Simulation summary

Q: What does HSE06+SOC give for free holes in monoclinic Ca2BO3Cl in P2_1/c, No. 14 (remark: The holes are so heavy that they may hop rather than move in bands, which the calculation assumes)?
A: The Seebeck coefficient at 600 K and a carrier concentration of 1e+18 cm⁻³ is 780 uV/K, the Seebeck coefficient at 600 K and a carrier concentration of 1e+19 cm⁻³ is 581 uV/K, the Seebeck coefficient at 600 K and a carrier concentration of 1e+20 cm⁻³ is 383 uV/K and the Seebeck coefficient at 600 K and a carrier concentration of 1e+21 cm⁻³ is 184 uV/K.

Q: What does HSE06+SOC give for electrons as charge carriers in chalcopyrite-type zinc tin phosphide?
A: The Seebeck coefficient at 600 K and a carrier concentration of 1e+18 cm⁻³ is -408 uV/K, the Seebeck coefficient at 600 K and a carrier concentration of 1e+19 cm⁻³ is -260 uV/K, the Seebeck coefficient at 600 K and a carrier concentration of 1e+20 cm⁻³ is -194 uV/K and the Seebeck coefficient at 600 K and a carrier concentration of 1e+21 cm⁻³ is -99 uV/K.

Task: estimate the HSE06+SOC result for electrons as charge carriers in triclinic Cu2BaGeSeS3 in P1, No. 1.
Answer: Seebeck coefficient at 600 K and a carrier concentration of 1e+18 cm⁻³ -476 uV/K, Seebeck coefficient at 600 K and a carrier concentration of 1e+19 cm⁻³ -281 uV/K and Seebeck coefficient at 600 K and a carrier concentration of 1e+20 cm⁻³ -112 uV/K

Q: What does HSE06+SOC give for electrons as charge carriers in orthorhombic Zn2SrO3 in Immm, No. 71?
A: The Seebeck coefficient at 600 K and a carrier concentration of 1e+18 cm⁻³ is -433 uV/K, the Seebeck coefficient at 600 K and a carrier concentration of 1e+19 cm⁻³ is -240 uV/K and the Seebeck coefficient at 600 K and a carrier concentration of 1e+20 cm⁻³ is -85 uV/K.